FeCoAl [P-3m1] was studied in r2SCAN, where its net magnetic moment μ equals 0.97 Bohr magnetons per atom.
Within r2SCAN+rVV10, F4PbPd [I4/mcm] is found to have a net magnetic moment μ of 0.00 Bohr magnetons per atom.
Within PBEsol, CaZn [Cmcm] is found to have a net magnetic moment μ of 0.00 Bohr magnetons per atom.
monoclinic InO4Ta was studied in PBE, where its net magnetic moment μ equals 0.00 Bohr magnetons per atom.
Within r2SCAN+rVV10, LiZnAuCl4 [P2] is found to have a net magnetic moment μ of 0.00 Bohr magnetons per atom.
Within PBE, CaIr2P2 [P3_221] is found to have a net magnetic moment μ of 0.00 Bohr magnetons per atom.
Bi2Se3 [Pnma] was studied in HSE06+D3, where its net magnetic moment μ equals 0.00 Bohr magnetons per atom.
Within r2SCAN+rVV10, orthorhombic Ag2CrO4 is found to have a net magnetic moment μ of 0.00 Bohr magnetons per atom.
C15 Ru2Th was studied in r2SCAN+rVV10 (remark: the magnetic order is undecided), where its net magnetic moment μ equals 0.12 Bohr magnetons per atom.
ClCrCu6O8 [Fm-3m] was studied in r2SCAN (remark: the magnetic order is undecided), where its net magnetic moment μ equals 0.19 Bohr magnetons per atom.
The (110) surface of MnAu4 [I4/m] (9.1 Å film) was studied in PBEsol, where its net magnetic moment μ equals 0.87 Bohr magnetons per atom.
HN2O4S4 [P-1] was studied in r2SCAN+D4, where its net magnetic moment μ equals 0.00 Bohr magnetons per atom.
Within r2SCAN, AcAuPd [P6_3/mmc] is found to have a net magnetic moment μ of 0.00 Bohr magnetons per atom.
Se4SnSr2 [I-42d] was studied in r2SCAN+rVV10, where its net magnetic moment μ equals 0.00 Bohr magnetons per atom.
Within PBE, AgF4 [R-3] is found to have a net magnetic moment μ of 0.00 Bohr magnetons per atom.
SrMgI4 [P2/m] was studied in HSE06+D3, where its net magnetic moment μ equals 0.00 Bohr magnetons per atom.
Mg4Ni5Si3 [Amm2] was studied in r2SCAN, where its net magnetic moment μ equals 0.00 Bohr magnetons per atom.
BO3Sb [Pna2_1] was studied in r2SCAN+D4, where its net magnetic moment μ equals 0.00 Bohr magnetons per atom.
K2NbTe8Zr11 [Cmmm] was studied in r2SCAN, where its net magnetic moment μ equals 0.00 Bohr magnetons per atom.
Within PBEsol, F4Pb3S [P2/m] is found to have a net magnetic moment μ of 0.00 Bohr magnetons per atom.
I5InLi4 [I4/m] was studied in r2SCAN+rVV10, where its net magnetic moment μ equals 0.00 Bohr magnetons per atom.
Within r2SCAN+rVV10, Cl5O2Ta2 [C2/m] is found to have a net magnetic moment μ of 0.00 Bohr magnetons per atom.
Rb2SeTe2Zr [Cmc2_1] was studied in r2SCAN+rVV10, where its net magnetic moment μ equals 0.00 Bohr magnetons per atom.
YbFeB4 [Cmmm] was studied in r2SCAN, where its net magnetic moment μ equals 0.00 Bohr magnetons per atom.